Calculations on Hf2ZrN (space group Cmmm) with HISS yield a unit cell volume (8 atoms) of 141.2 Å³.
With PET-MAD-S 1.6 (machine-learned potential), we obtain for TlVC2 (space group R3m) a unit cell volume (hexagonal axes, 12 atoms) of 175.0 Å³.
With LDA, we obtain for TlCrO2Cl2 (space group Pmm2) a unit cell volume of 103.2 Å³ and a number of formula units Z of 1.
Calculations on InBO3 (space group Pnma) with r²SCAN yield a unit cell volume (Z = 4) of 216.0 Å³ and a volume per atom of 10.80 Å³.
With HSE, we obtain for Zn3Ga (space group I4/mmm) a unit cell volume (8 atoms) of 127.1 Å³.
Calculations on Ba3CeS7 (space group Imm2) with r²SCAN+rVV10 yield a unit cell volume (22 atoms) of 607.2 Å³.
Calculations on SnP2O4F5 (space group P4/nnc) with r²SCAN+rVV10 yield a unit cell volume (Z = 4) of 746.4 Å³.
With HSE, we obtain for ScP (space group P6_3/mmc) a unit cell volume of 77.38 Å³ and a number of formula units Z of 2.
Calculations on Zr2Ni2GeSi3 (space group Pm) with GGA-PBE yield a unit cell volume of 125.0 Å³, a number of formula units Z of 1 and a volume per atom of 15.62 Å³.
Calculations on Cd3SnSe4 (space group I-42m) with r²SCAN+D3(BJ) yield a unit cell volume of 490.2 Å³ and a number of formula units Z of 2.
Calculations on Ca2InTaO6 (space group P2_1/c) with r²SCAN yield a unit cell volume of 249.6 Å³ and a number of formula units Z of 2.
Calculations on ZnIn3Ga3Ge2 (space group P-62m) with r²SCAN yield a unit cell volume of 186.7 Å³ and a number of formula units Z of 1.